Computed values

## Mg4NaP3 (space group R-3m, no. 166)
r2SCAN meta-GGA results
cell volume V (hexagonal axes, 24 atoms): 510.7 Å³
volume per atom: 21.28 Å³

## SnInScHgS6 (space group I41md, no. 109)
r2SCAN+rVV10 results
cell volume V (Z = 8): 1873 Å³

## Ga2Co3Sr (space group P6/mmm, no. 191)
DFT (PBEsol) results
cell volume V (6 atoms): 90.54 Å³

## BiCuNiO4 (space group Imma)
r2SCAN+U results
cell volume V (Z = 4): 342.7 Å³

## Al2NP (space group P3m1, no. 156)
r2SCAN meta-GGA results
cell volume V: 59.76 Å³
number of atoms in the cell: 4

## fcc Cu
rSCAN results
cell volume V: 45.87 Å³
number of atoms in the cell: 4

## UNi2P2 (space group I4/mmm)
r2SCAN meta-GGA results
cell volume V (10 atoms): 143.4 Å³
volume per atom: 14.34 Å³

## AlInS3 (space group C2/m, no. 12)
r2SCAN+rVV10 results
cell volume V: 463.4 Å³
number of atoms in the cell: 20

## SiGe (space group P-6m2, no. 187)
DFT-LDA results
cell volume V: 164.9 Å³
number of formula units Z: 4

## IrB2 (space group Pmmn, no. 59)
HSE06 hybrid DFT results
cell volume V: 56.35 Å³
number of formula units Z: 2

## AgGdSe2 (space group I41md, no. 109)
DFT (PBEsol) results
cell volume V: 385.7 Å³
number of atoms in the cell: 16

## B1 ZrN
revPBE results
cell volume V (8 atoms): 98.47 Å³